r2SCAN gives the La-Rh-Ga compound La2RhGa8 (space group P4/mmm, No. 123) an energy above hull of 125 meV/atom, a cohesive energy of 3.82 eV/atom, a states at Fermi level of 0.35 per eV per atom, an unenhanced Sommerfeld coefficient of 9.0 mJ/(mol K²) and a density of 6.95 g/cm³. r2SCAN gives FeAl (space group Cmmm) an energy above hull of 16 meV/atom, a cohesive energy of 4.36 eV/atom, a states at Fermi level of 0.32 per eV per atom, an unenhanced Sommerfeld coefficient of 1.48 mJ/(mol K²) and a density of 5.39 g/cm³. In the lab, FeAl (Pm-3m) shows a density of 5.56 g/cm³. r2SCAN predicts that Zr3Co8Ni (space group R3m) has an energy above hull of 67 meV/atom, a cohesive energy of 5.13 eV/atom, a states at Fermi level of 0.90 per eV per atom, an unenhanced Sommerfeld coefficient of 25.6 mJ/(mol K²) and a density of 8.37 g/cm³. r2SCAN predicts that Hf2GeP (space group P6_3/mmc, No. 194) has an energy above hull of 22 meV/atom, a cohesive energy of 6.04 eV/atom, a states at Fermi level of 0.54 per eV per atom, an unenhanced Sommerfeld coefficient of 5.12 mJ/(mol K²), a density of 10.03 g/cm³ and a formation energy with spin-orbit coupling of -1.042 eV/atom. r2SCAN gives AgGaAl (space group I4mm) an energy above hull of 94 meV/atom, a cohesive energy of 3.03 eV/atom, a states at Fermi level of 0.36 per eV per atom, an unenhanced Sommerfeld coefficient of 2.52 mJ/(mol K²) and a density of 6.72 g/cm³. r2SCAN predicts that SrTl2 (space group P63/mmc) has an energy above hull of 0.0 meV/atom, a cohesive energy of 2.43 eV/atom, a states at Fermi level of 0.18 per eV per atom, an unenhanced Sommerfeld coefficient of 1.32 mJ/(mol K²), a density of 8.72 g/cm³ and a formation energy with spin-orbit coupling of -0.504 eV/atom. r2SCAN gives NiRhCu3 (space group Cc) an energy above hull of 47 meV/atom, a cohesive energy of 4.31 eV/atom, a states at Fermi level of 0.72 per eV per atom, an unenhanced Sommerfeld coefficient of 8.50 mJ/(mol K²) and a density of 9.90 g/cm³. r2SCAN gives the La-Rh-Cu compound La3Rh2Cu4 (space group C2/m, No. 12) an energy above hull of 52 meV/atom, a cohesive energy of 4.64 eV/atom, a states at Fermi level of 0.46 per eV per atom, an unenhanced Sommerfeld coefficient of 9.63 mJ/(mol K²) and a density of 7.78 g/cm³. r2SCAN predicts that Ca2RuNbO6 (calcium ruthenium niobium oxide) (space group P2_1/m, No. 11) has an energy above hull of 28 meV/atom, a cohesive energy of 6.07 eV/atom, a states at Fermi level of 0.08 per eV per atom, an unenhanced Sommerfeld coefficient of 1.9 mJ/(mol K²) and a density of 5.22 g/cm³. r2SCAN predicts that Co3Si2 (cobalt silicide) (space group P-3m1, No. 164) has an energy above hull of 103 meV/atom, a cohesive energy of 4.98 eV/atom, a states at Fermi level of 0.34 per eV per atom, an unenhanced Sommerfeld coefficient of 4.00 mJ/(mol K²) and a density of 6.88 g/cm³. r2SCAN predicts that Ba3Pt4Sn4 (space group Immm) has an energy above hull of 81 meV/atom, a cohesive energy of 4.65 eV/atom, a states at Fermi level of 0.50 per eV per atom, an unenhanced Sommerfeld coefficient of 13.0 mJ/(mol K²), a density of 9.11 g/cm³ and a formation energy with spin-orbit coupling of -0.806 eV/atom. r2SCAN gives Sc6As3PS2 (space group C2/m, No. 12) an energy above hull of 8 meV/atom, a cohesive energy of 5.32 eV/atom, a states at Fermi level of 0.29 per eV per atom, an unenhanced Sommerfeld coefficient of 8.0 mJ/(mol K²) and a density of 4.23 g/cm³. r2SCAN+rVV10 predicts that BiScSe2 (bismuth scandium selenide) (space group R-3m, No. 166) has an energy above hull of 96 meV/atom, a cohesive energy of 4.27 eV/atom, a states at Fermi level of 0.15 per eV per atom, an unenhanced Sommerfeld coefficient of 1.44 mJ/(mol K²), a density of 6.29 g/cm³ and a formation energy with spin-orbit coupling of -1.228 eV/atom. r2SCAN predicts that the Fe-Ru-Pt-Ga compound FeRuPtGa (space group F-43m, No. 216) has an energy above hull of 0.0 meV/atom, a cohesive energy of 5.26 eV/atom, a states at Fermi level of 0.37 per eV per atom, an unenhanced Sommerfeld coefficient of 3.52 mJ/(mol K²), a density of 12.69 g/cm³ and a formation energy with spin-orbit coupling of -0.374 eV/atom. r2SCAN gives CrFe5Rh6 (space group Immm) an energy above hull of 15 meV/atom, a cohesive energy of 5.16 eV/atom, a states at Fermi level of 0.49 per eV per atom, an unenhanced Sommerfeld coefficient of 13.9 mJ/(mol K²) and a density of 9.72 g/cm³. r2SCAN predicts that the Cu-Zn compound Cu3Zn2 (space group Fdd2, No. 43) has an energy above hull of 16 meV/atom, a cohesive energy of 3.01 eV/atom, a states at Fermi level of 0.22 per eV per atom, an unenhanced Sommerfeld coefficient of 2.55 mJ/(mol K²) and a density of 8.68 g/cm³. r2SCAN gives the Mg-Hf-Pt-Zn compound MgHfPt4Zn2 (space group P4/mmm, No. 123) an energy above hull of 25 meV/atom, a cohesive energy of 5.08 eV/atom, a states at Fermi level of 0.28 per eV per atom, an unenhanced Sommerfeld coefficient of 5.20 mJ/(mol K²), a density of 14.86 g/cm³ and a formation energy with spin-orbit coupling of -0.830 eV/atom. r2SCAN gives the Hf-Rh compound Hf3Rh5 (space group Pbam, No. 55) an energy above hull of 0.0 meV/atom, a cohesive energy of 6.73 eV/atom, a states at Fermi level of 0.39 per eV per atom, an unenhanced Sommerfeld coefficient of 7.28 mJ/(mol K²), a density of 13.53 g/cm³ and a formation energy with spin-orbit coupling of -0.950 eV/atom. r2SCAN gives Sc4AlSnN (scandium aluminum tin nitride) (space group Cmcm, No. 63) an energy above hull of 88 meV/atom, a cohesive energy of 4.97 eV/atom, a states at Fermi level of 0.08 per eV per atom, an unenhanced Sommerfeld coefficient of 1.40 mJ/(mol K²), a density of 4.02 g/cm³ and a formation energy with spin-orbit coupling of -1.001 eV/atom. r2SCAN gives Ti2CuSn (space group P4/mmm) an energy above hull of 36 meV/atom, a cohesive energy of 4.41 eV/atom, a states at Fermi level of 0.28 per eV per atom, an unenhanced Sommerfeld coefficient of 2.64 mJ/(mol K²), a density of 6.92 g/cm³ and a formation energy with spin-orbit coupling of -0.283 eV/atom. r2SCAN gives LaYNi2B2N2 (space group P4mm, No. 99) an energy above hull of 44 meV/atom, a cohesive energy of 6.00 eV/atom, a states at Fermi level of 0.41 per eV per atom, an unenhanced Sommerfeld coefficient of 7.84 mJ/(mol K²) and a density of 6.70 g/cm³. r2SCAN gives CaTb5Al3 (space group P63/mcm) an energy above hull of 19 meV/atom, a states at Fermi level of 0.82 per eV per atom, an unenhanced Sommerfeld coefficient of 17.37 mJ/(mol K²) and a density of 6.34 g/cm³. r2SCAN gives the Ti-Pd-Zn compound Ti3Pd2Zn (space group P4mm, No. 99) an energy above hull of 30 meV/atom, a cohesive energy of 4.41 eV/atom, a states at Fermi level of 0.66 per eV per atom, an unenhanced Sommerfeld coefficient of 9.30 mJ/(mol K²) and a density of 7.53 g/cm³. r2SCAN gives Mn2CoAl2B2 (manganese cobalt aluminum boride) (space group Cmmm, No. 65) an energy above hull of 19 meV/atom, a cohesive energy of 4.83 eV/atom, a states at Fermi level of 0.37 per eV per atom, an unenhanced Sommerfeld coefficient of 6.09 mJ/(mol K²) and a density of 5.72 g/cm³. r2SCAN predicts that the Ti-Co-Ir-Al compound TiCo3Ir2Al2 (space group P-4m2, No. 115) has an energy above hull of 83 meV/atom, a cohesive energy of 5.66 eV/atom, a states at Fermi level of 0.28 per eV per atom, an unenhanced Sommerfeld coefficient of 5.36 mJ/(mol K²), a density of 10.62 g/cm³ and a formation energy with spin-orbit coupling of -0.618 eV/atom. r2SCAN predicts that the W-Pd compound WPd4 (space group R-3m, No. 166) has an energy above hull of 102 meV/atom, a cohesive energy of 4.87 eV/atom, a states at Fermi level of 1.08 per eV per atom, an unenhanced Sommerfeld coefficient of 12.75 mJ/(mol K²), a density of 13.45 g/cm³ and a formation energy with spin-orbit coupling of 0.008 eV/atom. r2SCAN predicts that NiIr2Ge3 (nickel iridium germanide) (space group R-3c, No. 167) has an energy above hull of 45 meV/atom, a cohesive energy of 5.38 eV/atom, a states at Fermi level of 0.39 per eV per atom, an unenhanced Sommerfeld coefficient of 5.46 mJ/(mol K²), a density of 11.76 g/cm³ and a formation energy with spin-orbit coupling of -0.280 eV/atom. r2SCAN gives CaCeCu2Ge2 (calcium cerium copper germanide) (space group P-3m1, No. 164) an energy above hull of 0.0 meV/atom, a cohesive energy of 4.22 eV/atom, a states at Fermi level of 0.35 per eV per atom, an unenhanced Sommerfeld coefficient of 4.92 mJ/(mol K²) and a density of 6.21 g/cm³. r2SCAN gives Fe6NiPt5 (space group Immm) an energy above hull of 8 meV/atom, a cohesive energy of 5.39 eV/atom, a states at Fermi level of 0.62 per eV per atom, an unenhanced Sommerfeld coefficient of 17.4 mJ/(mol K²), a density of 14.03 g/cm³ and a formation energy with spin-orbit coupling of -0.290 eV/atom. r2SCAN gives the Sc-Co-Cu-Zn compound Sc4Co2CuZn (space group R-3m, No. 166) an energy above hull of 46 meV/atom, a cohesive energy of 4.16 eV/atom, a states at Fermi level of 0.62 per eV per atom, an unenhanced Sommerfeld coefficient of 11.68 mJ/(mol K²) and a density of 5.31 g/cm³. r2SCAN predicts that MgNiIrZn (space group F-43m) has an energy above hull of 82 meV/atom, a cohesive energy of 3.99 eV/atom, a states at Fermi level of 0.38 per eV per atom, an unenhanced Sommerfeld coefficient of 3.56 mJ/(mol K²), a density of 10.61 g/cm³ and a formation energy with spin-orbit coupling of -0.233 eV/atom. r2SCAN gives Ti8Ta2Nb (space group C2/m) an energy above hull of 92 meV/atom, a cohesive energy of 5.35 eV/atom, a states at Fermi level of 1.25 per eV per atom, an unenhanced Sommerfeld coefficient of 32.3 mJ/(mol K²), a density of 7.19 g/cm³ and a formation energy with spin-orbit coupling of 0.087 eV/atom.